Computed values

When VCo<sub>3</sub> intermetallic (P6<sub>3</sub>/mmc) is calculated with r2SCANh, the magnetic moment per formula unit is 2.22 μB.

When the niobium sulfide Nb<sub>3</sub>S<sub>5</sub> (P1) is calculated with PBE, the magnetic moment per formula unit is 0.00 μB.

We ran r2SCAN on LiSr (Pm-3m) and found that its magnetic moment per formula unit is 0.00 μB.

When Fe2Ni2Tl (R-3m) is calculated with PBEsol+SOC (remark: another spin order may be lower), the magnetic moment per formula unit is 6.33 μB.

We ran r2SCAN on the lithium bismuth oxide Li<sub>3</sub>BiO<sub>3</sub> (R-3) and found that its magnetic moment per formula unit is 0.00 μB.

When Sb2 Se2 Te1 (Pnma) is calculated with r2SCAN+rVV10, the magnetic moment per formula unit is 0.00 μB.

When LiSr<sub>2</sub>Zn intermetallic (Amm2) is calculated with r2SCAN, the magnetic moment per formula unit is 0.00 μB.

We ran r2SCAN on CaCu4Sn2 (I4/mcm) and found that its magnetic moment per formula unit is 0.00 μB.

When the copper molybdenum chloride Cu<sub>2</sub>MoCl<sub>6</sub> (R-3) is calculated with TM (remark: another spin order may be lower), the magnetic moment per formula unit is 2.00 μB.

We ran PBEsol on L11 CoPt and found that its magnetic moment per formula unit is 2.09 μB.

When Cl4 I2 Ni1 V1 (C2/m) is calculated with HSE06 (remark: another spin order may be lower), the magnetic moment per formula unit is 3.00 μB.

When SrScS2 (R-3m) is calculated with r2SCAN, the magnetic moment per formula unit is 0.00 μB.